Simulation summary

| Compound | Symmetry | Case | Method | Remark | Surface energy [J/m2] |
|---|---|---|---|---|---|
| CdZn3Se4 | P-43m | (110) surface | DFT (r2SCAN) | - | 0.39 |
| LiMg2AuAs2(213) | I-42d, No. 122 | - | DFT (r2SCAN) | - | 0.54 |
| BaLaTe2(10-10) | R-3m, No. 166 | thickness t = 5.4 Å | DFT-PBEsol | - | 0.73 |
| ZnGePAs(010) | Cc, No. 9 | thickness t = 15.7 Å | OFR2 | doubtful: it includes the strain energy of another functional's geometry | 0.80 |